Compound, Symmetry, Case, Method, Lowest optical phonon frequency at Γ (imaginary shown as negative) [cm⁻¹]
B2BaRh3, P6/mmm, -, HSE, 86.19
As2Ga5N2Sb, R3m, +2% (0001) biaxial strain, SevenNet-0 (machine-learned potential), 30.59
Ti2RuPdGa2, P-6m2, at 12 GPa, HSE, 34.31
Hf2SSe5Zr, P3m1, "-1.5% strain along [11-20], no Poisson relaxation", rVV10, 18.56
Nb2PdPt, I4/mmm, -, PET-OMat-S (machine-learned potential), 113.5
Ag7Pd, Fm-3m, -, HISS, 70.80
ZrTe2 (zirconium ditelluride), R-3m, +1% (0001) biaxial strain, rVV10, 93.85
Br2PSbSr4, I-4m2, at a pressure of 2 GPa, GGA-PBEsol, 54.85
AsCaSiZn2, I4mm, -, PET-OMat-S (machine-learned potential), 58.18
AlGa3N2Sb2, Cm, -, GGA-PBEsol, 49.38
NO2, Im-3, at 4 GPa, HSE06+D3, 84.14
Pt6TaTi5, Cmmm, -, EAM (force field), 61.04